Simulation summary

Within r²SCAN, the Heusler HoPd2Sn (1 1 0) surface (top layer HoPd2Sn, then HoPd2Sn) is found to have an outer atoms move out from slab middle (Ho) of 0.17 Å, an outer atoms move out from slab middle (Pd) of -0.14 Å and an outer atoms move out from slab middle (Sn) of 0.02 Å.
the Ba3Se4I2 (0 0 1) surface (space group C2/c) (top layer half a plane of Se, then I) was studied in r²SCAN+rVV10, where its outer atoms move out from slab middle (Se) equals -0.49 Å.